According to LAK, MnNi3S4 (P-43m) has a cell volume (Z = 1) of 141.0 Å³.
According to r2SCAN+U, K3CoO2 (P42/mnm) has a unit cell volume (Z = 2) of 257.4 Å³ and a volume per atom of 21.45 Å³.
At the r2SCAN meta-GGA level, ZrPdAs (Pmmn) shows a volume of the conventional unit cell of 516.9 Å³ and a number of atoms in the cell of 30.
According to mBEEF, Ca2MgY (P4mm) has a volume of the conventional unit cell (Z = 1) of 141.5 Å³.
According to r2SCAN meta-GGA, HfMnFe6Al4 (C2/m) (remark: doubtful: it relaxed to a cell whose proportions differ from the given one's by over 8%) has a unit-cell volume (24 atoms) of 317.8 Å³.
According to r2SCAN-L, C16 Al2Cu has a cell volume (Z = 4) of 173.1 Å³ and a volume per atom of 14.43 Å³.
At the r2SCAN meta-GGA level, Rb2KTeH (P4/mmm) shows a conventional cell volume of 168.8 Å³ and a number of formula units Z of 1.
According to DFT (PBEsol), Sc4ZrAg5 (P4/mmm) has a cell volume (Z = 1) of 193.5 Å³ and a volume per atom of 19.35 Å³.
At the r2SCAN meta-GGA level, Ir7Ni (Fm-3m) shows a unit cell volume of 447.4 Å³, a number of atoms in the cell of 32 and a volume per atom of 13.98 Å³.
According to PBE+D3(BJ), CdGa2As2 (Cmmm) has a cell volume of 203.9 Å³ and a number of atoms in the cell of 10.
At the PET-OMat-S (machine-learned potential) level, Y2Cu2O5 (C2/m) shows a cell volume V (18 atoms) of 223.7 Å³.
At the r2SCAN+rVV10 level, La2ThB6C3 (R-3m) shows a unit-cell volume (hexagonal axes) of 454.3 Å³, a number of atoms in the cell of 36 and a volume per atom of 12.62 Å³.
According to r2SCAN meta-GGA, Pd6Cu2AuZn3 (Cmmm) has a unit cell volume (24 atoms) of 338.9 Å³.
According to rev-vdW-DF2, GeAs2CS5 (P3m1) has a volume of the unit cell of 164.2 Å³, a number of formula units Z of 1 and a volume per atom of 18.24 Å³.
According to SevenNet-0 (machine-learned potential), Mo2ZnC (R-3m) has a volume of the unit cell (hexagonal axes) of 161.8 Å³ and a number of atoms in the cell of 12.
At the DFT (PBEsol) level, CuMnO2 (P-1) shows a unit cell volume (4 atoms) of 44.66 Å³ and a volume per atom of 11.16 Å³.
At the PET-OMat-S (machine-learned potential) level, Ni3TeO6 (R3) shows a unit cell volume (hexagonal axes) of 322.3 Å³ and a number of atoms in the cell of 30.
At the r2SCAN meta-GGA level, Ti2V2GeSi (P4mm) shows a cell volume V of 87.95 Å³ and a number of formula units Z of 1.
According to DFT (PBEsol), NbPtAu (Imm2) has a unit cell volume (Z = 2) of 96.78 Å³.
At the rev-vdW-DF2 level, Ba2AsPS6 (R3) shows a cell volume V (hexagonal axes) of 796.7 Å³ and a number of atoms in the cell of 30.
According to rev-vdW-DF2, MgSn2Zn3O6 (P4mm) has a conventional cell volume of 187.2 Å³, a number of formula units Z of 1 and a volume per atom of 15.60 Å³.
At the HSE06 hybrid DFT level, Sn4Si2TeSe (P-6m2) shows a cell volume of 198.1 Å³ and a number of formula units Z of 1.
At the WC level, CsLiClBr (R3m) shows a cell volume V (hexagonal axes) of 351.1 Å³ and a number of formula units Z of 3.
According to r2SCAN+U, CuBe4O4F (R-3m) has a conventional cell volume (hexagonal axes) of 233.1 Å³, a number of atoms in the cell of 30 and a volume per atom of 7.770 Å³.